DFT results

r2SCAN+U run on W2TaMn5O12 in P1 finished: unit-cell volume = 224.2 Å³, number of formula units Z = 1, volume per atom = 11.21 Å³
r2SCAN meta-GGA run on NbVCB in P3m1 finished: cell volume (Z = 1) = 41.91 Å³
PET-OMat-S (machine-learned potential) run on W2Mo4Si3 in C2 finished: volume of the conventional unit cell = 323.3 Å³, number of formula units Z = 2, volume per atom = 17.96 Å³
PET-MAD-S 1.6 (machine-learned potential) run on zinc-blende CdSe finished: unit cell volume = 230.9 Å³, number of formula units Z = 4